Simulation summary

ZnTaO3F [P-1]; r²SCAN; highest phonon frequency 1015 cm-1; highest longitudinal phonon frequency at gamma 1015 cm-1; mean phonon frequency 343 cm-1; Debye temperature of the mean phonon frequency 659 K; widest phonon gap 112 cm-1; zero point energy 63.9 meV/atom
CaBiRhO6 [P-31c]; r²SCAN (remark: has imaginary modes; may be too low, without LO-TO splitting); highest phonon frequency 651 cm-1
InGaCrF6 [C2]; r2SCAN+U; highest phonon frequency 546 cm-1; highest longitudinal phonon frequency at gamma 543 cm-1; mean phonon frequency 247 cm-1; Debye temperature of the mean phonon frequency 474 K; widest phonon gap 29 cm-1; zero point energy 45.9 meV/atom
KV(SO4)2 [R-3]; r2SCAN+U; highest phonon frequency 1285 cm-1; mean phonon frequency 490 cm-1; Debye temperature of the mean phonon frequency 941 K; widest phonon gap 315 cm-1; zero point energy 91.2 meV/atom; isochoric specific heat at 298 K 0.691 J/(g K)
lanthanum tetraphosphate [C2/c]; r²SCAN; highest phonon frequency 1284 cm-1; highest longitudinal phonon frequency at gamma 1284 cm-1; mean phonon frequency 498 cm-1; Debye temperature of the mean phonon frequency 956 K; widest phonon gap 148 cm-1; zero point energy 92.7 meV/atom
bismuth nickel oxide [R3]; r2SCAN+U; highest phonon frequency 557 cm-1; highest longitudinal phonon frequency at gamma 555 cm-1; mean phonon frequency 299 cm-1; Debye temperature of the mean phonon frequency 574 K; widest phonon gap 21 cm-1; zero point energy 55.6 meV/atom
Zn3WN4 [I-42m]; r²SCAN; highest phonon frequency 890 cm-1; mean phonon frequency 368 cm-1; Debye temperature of the mean phonon frequency 705 K; widest phonon gap 148 cm-1; zero point energy 68.4 meV/atom; isochoric specific heat at 298 K 0.343 J/(g K)
hafnium carbodiimide [Pbcn]; r²SCAN; highest phonon frequency 2312 cm-1; mean phonon frequency 606 cm-1; Debye temperature of the mean phonon frequency 1163 K; widest phonon gap 679 cm-1; zero point energy 112.8 meV/atom; isochoric specific heat at 298 K 0.433 J/(g K)
CuCo3Sn2S8 [Imm2]; r²SCAN (remark: may be too low, without LO-TO splitting); highest phonon frequency 398 cm-1
La3MnS6 [Cmc21]; r2SCAN+rVV10 (remark: may be too low, without LO-TO splitting); highest phonon frequency 352 cm-1
monoclinic sodium yttrium chloride [P21/c]; r2SCAN+rVV10; highest phonon frequency 318 cm-1; highest longitudinal phonon frequency at gamma 318 cm-1; mean phonon frequency 147 cm-1; Debye temperature of the mean phonon frequency 281 K; widest phonon gap 0 cm-1; zero point energy 27.3 meV/atom
ScNiSn [Pnma]; r²SCAN; highest phonon frequency 257 cm-1; mean phonon frequency 160 cm-1; Debye temperature of the mean phonon frequency 307 K; widest phonon gap 0 cm-1; zero point energy 29.8 meV/atom; isochoric specific heat at 298 K 0.318 J/(g K)
Ba2FeAs2O6 [C2/m]; r2SCAN+U; highest phonon frequency 801 cm-1; mean phonon frequency 281 cm-1; Debye temperature of the mean phonon frequency 539 K; widest phonon gap 178 cm-1; zero point energy 52.2 meV/atom; isochoric specific heat at 298 K 0.395 J/(g K)
B20 RuGe [P213]; r²SCAN (remark: may be too low, without LO-TO splitting); highest phonon frequency 314 cm-1
B1 aluminium nitride; r²SCAN; highest phonon frequency 905 cm-1; highest longitudinal phonon frequency at gamma 905 cm-1; mean phonon frequency 500 cm-1; Debye temperature of the mean phonon frequency 960 K; widest phonon gap 0 cm-1; zero point energy 93.0 meV/atom [measured: AlN (wurtzite, P63mc): zone-centre LO phonon = 888 cm⁻¹ (A1, zero-pressure intercept of linear pressure fit, Raman scattering), Debye temperature = 1150 K]
Zr2Ni21B6 [Fm-3m]; r²SCAN; highest phonon frequency 563 cm-1; mean phonon frequency 269 cm-1; Debye temperature of the mean phonon frequency 515 K; widest phonon gap 147 cm-1; zero point energy 49.9 meV/atom; isochoric specific heat at 298 K 0.418 J/(g K)
TiSn6F16 [C2/c]; r2SCAN+rVV10; highest phonon frequency 615 cm-1; highest longitudinal phonon frequency at gamma 615 cm-1; mean phonon frequency 220 cm-1; Debye temperature of the mean phonon frequency 423 K; widest phonon gap 32 cm-1; zero point energy 41.0 meV/atom
Ca2MnAs2 [Ibam]; r²SCAN; highest phonon frequency 264 cm-1; highest longitudinal phonon frequency at gamma 258 cm-1; mean phonon frequency 158 cm-1; Debye temperature of the mean phonon frequency 303 K; widest phonon gap 0 cm-1; zero point energy 29.3 meV/atom
Co5Al4Si [P4/mmm]; r²SCAN; highest phonon frequency 422 cm-1; mean phonon frequency 279 cm-1; Debye temperature of the mean phonon frequency 534 K; widest phonon gap 0 cm-1; zero point energy 51.8 meV/atom; isochoric specific heat at 298 K 0.495 J/(g K)
SrCa3Ge2 [Pmc21]; r²SCAN; highest phonon frequency 228 cm-1; highest longitudinal phonon frequency at gamma 225 cm-1; mean phonon frequency 135 cm-1; Debye temperature of the mean phonon frequency 258 K; widest phonon gap 0 cm-1; zero point energy 25.0 meV/atom
RbBS2 [R-3c]; r2SCAN+rVV10; highest phonon frequency 947 cm-1; mean phonon frequency 301 cm-1; Debye temperature of the mean phonon frequency 578 K; widest phonon gap 305 cm-1; zero point energy 56.0 meV/atom; isochoric specific heat at 298 K 0.498 J/(g K)
β-PbO [Pbcm]; r2SCAN+rVV10; highest phonon frequency 535 cm-1; highest longitudinal phonon frequency at gamma 534 cm-1; mean phonon frequency 216 cm-1; Debye temperature of the mean phonon frequency 414 K; widest phonon gap 0 cm-1; zero point energy 40.1 meV/atom
Mg4CdTe5 [P3m1]; r2SCAN+rVV10; highest phonon frequency 289 cm-1; highest longitudinal phonon frequency at gamma 289 cm-1; mean phonon frequency 148 cm-1; Debye temperature of the mean phonon frequency 283 K; widest phonon gap 69 cm-1; zero point energy 27.5 meV/atom
Ac2GeCl2 [P-3m1]; r2SCAN+rVV10; highest phonon frequency 203 cm-1; mean phonon frequency 121 cm-1; Debye temperature of the mean phonon frequency 233 K; widest phonon gap 0 cm-1; zero point energy 22.6 meV/atom; isochoric specific heat at 298 K 0.202 J/(g K)